r2SCAN+DMFT at 600 K with a fixed double counting gives Fe3Pd (Pm-3n) (double counting: fixed, bands: r2scan, kelvin: 600) a share of the density of states projected onto magnetic ions at the poorer gap edge in dynamical mean-field theory (0 if there is no gap or a wide band sets it) of 0.00 % and a site-averaged persistent magnetic moment μ_Fe in DMFT of 2.26 μB.
PBEsol+DMFT at 600 K with U = 5.8 eV, J = 0.76 eV and a fixed double counting gives Ti$_4$CrGa$_3$ (I4/mcm) (u: 5.8, j: 0.76, double counting: fixed, bands: pbesol, kelvin: 600) a share of the density of states projected onto magnetic ions at the poorer gap edge in dynamical mean-field theory (0 if there is no gap or a wide band sets it) of 0.00 %.
PBEsol+DMFT at 600 K with a fixed double counting gives Co5Ni2 (C2/m) a share of the density of states projected onto magnetic ions at the poorer gap edge in dynamical mean-field theory (0 if there is no gap or a wide band sets it) of 0.00 % and a site-averaged persistent magnetic moment μ_Co in DMFT of 0.87 μB.
PBEsol+DMFT at 600 K gives YCu3Cr4O12 (Im-3) a share of the density of states projected onto magnetic ions at the poorer gap edge in dynamical mean-field theory (0 if there is no gap or a wide band sets it) of 0.00 %.
r2SCAN+DMFT at 600 K with a fixed double counting gives Ti$_6$NH (P-31c) a share of the density of states projected onto magnetic ions at the poorer gap edge in dynamical mean-field theory (0 if there is no gap or a wide band sets it) of 0.00 %.
r2SCAN+DMFT at 600 K with a fixed double counting gives FeIr$_5$ (Cmmm) a share of the density of states projected onto magnetic ions at the poorer gap edge in dynamical mean-field theory (0 if there is no gap or a wide band sets it) of 0.00 %.
PBEsol+DMFT at 300 K predicts that ScVN$_2$ (I4$_1$/amd) (double counting: following, bands: pbesol, kelvin: 300) has a share of the density of states projected onto magnetic ions at the poorer gap edge in dynamical mean-field theory (0 if there is no gap or a wide band sets it) of 0.00 %.
PBEsol+DMFT at 600 K with a fixed double counting gives CoNiPd2 (I4/mmm) a share of the density of states projected onto magnetic ions at the poorer gap edge in dynamical mean-field theory (0 if there is no gap or a wide band sets it) of 0.00 % and a site-averaged persistent magnetic moment μ_Co in DMFT of 1.84 μB.
PBEsol+DMFT at 600 K with U = 6.6 eV, J = 0.7 eV and a fixed double counting gives ScFe6Ga6 (Immm) (u: 6.6, j: 0.7, double counting: fixed, bands: pbesol, kelvin: 600) a share of the density of states projected onto magnetic ions at the poorer gap edge in dynamical mean-field theory (0 if there is no gap or a wide band sets it) of 0.00 %.
r2SCAN+DMFT at 600 K with U = 10 eV gives LuCrO$_4$ (I4$_1$/amd) (u: 10.0, double counting: following, kelvin: 600) a share of the density of states projected onto magnetic ions at the poorer gap edge in dynamical mean-field theory (0 if there is no gap or a wide band sets it) of 0.00 %.
r2SCAN+DMFT at 600 K with a fixed double counting predicts that Ti$_6$AuGa$_5$ (Immm) has a share of the density of states projected onto magnetic ions at the poorer gap edge in dynamical mean-field theory (0 if there is no gap or a wide band sets it) of 0.00 %.
PBEsol+DMFT at 600 K with a fixed double counting gives Ta3AlC2 (P63/mmc) a share of the density of states projected onto magnetic ions at the poorer gap edge in dynamical mean-field theory (0 if there is no gap or a wide band sets it) of 0.00 %.
PBEsol+DMFT at 600 K with a fixed double counting predicts that Pd$_3$S$_2$ (R32) has a share of the density of states projected onto magnetic ions at the poorer gap edge in dynamical mean-field theory (0 if there is no gap or a wide band sets it) of 0.00 %.
PBEsol+DMFT at 600 K with a fixed double counting predicts that Nb2SiC (P63/mmc) has a share of the density of states projected onto magnetic ions at the poorer gap edge in dynamical mean-field theory (0 if there is no gap or a wide band sets it) of 0.00 %.